Simulation summary

Q: What does HISS give for LiFeBr4 [I-4] (remark: other calculations of this phase find no net moment)?
A: The total magnetic moment is 5.00 μB per formula unit.

Task: estimate the r2SCAN result for Ru2CoAl [P4/mmm] (remark: another spin order may be lower).
Answer: total magnetic moment 2.74 μB per formula unit

Q: What does r2SCAN give for Sc2BiSe [R-3m]?
A: The total magnetic moment is 0.00 μB per formula unit.

Task: estimate the r2SCAN result for Ni2In3 [P-3m1].
Answer: total magnetic moment 0.00 μB per formula unit

Q: What does r2SCAN give for HfV2Co [P4/nmm]?
A: The total magnetic moment is 0.3 μB per formula unit.

Q: What does HSE06 give for alpha-Sr2VO4 (remark: other calculations of this phase find no net moment)?
A: The total magnetic moment is 1.00 μB per formula unit.

Task: estimate the r2SCAN result for LuFePt [Imma] (remark: another spin order may be lower).
Answer: total magnetic moment 2.54 μB per formula unit

Task: estimate the PBEsol result for MnAgZnIn [P4mm] (remark: doubtful: it relaxed to a cell whose proportions differ from the given one's by over 8%; another spin order may be lower).
Answer: total magnetic moment 2.90 μB per formula unit

Task: estimate the LDA result for Cr2PCl [P4mm] (remark: doubtful: the cell isn't fully relaxed).
Answer: total magnetic moment 0.00 μB per formula unit

Q: What does HSE06 give for UO2 [Fm-3m]?
A: The total magnetic moment is 0.00 μB per formula unit.

Q: What does r2SCANh give for LuZr2O5F [P3m1]?
A: The total magnetic moment is 0.00 μB per formula unit.

Q: What does MS0 give for Mn3Pb3Se5Te [P3m1] (remark: another spin order may be lower)?
A: The total magnetic moment is 15.0 μB per formula unit.

Task: estimate the r2SCAN result for LaCu5Si [P3].
Answer: total magnetic moment 0.00 μB per formula unit

Q: What does r2SCAN give for Nb3N2 [R-3c]?
A: The total magnetic moment is 0.00 μB per formula unit.

Q: What does r2SCAN+U give for FeP4O12 [P21]?
A: The total magnetic moment is 0.00 μB per formula unit.

Q: What does MVS give for Mn2GeBr6 [C2/m] (remark: another spin order may be lower)?
A: The total magnetic moment is 10.00 μB per formula unit.